Calculations on the Ga self-interstitial (Gaᵢ) in tetragonal Ti₄Ga₂AlGe₅ (No. 119) with r2SCAN meta-GGA yield a change in the cell's net magnetic moment due to a single gallium interstitial of 0.00 μ_B.